Calculated properties

Q: What does r2SCAN give for the (001) surface of NbNi<sub>3</sub> [Pmmn] (terminated by 2 Ni, with Ni beneath)?
A: The mean tensile surface stress (τ<sub>11</sub> + τ<sub>22</sub>)/2 is 2.2 N/m.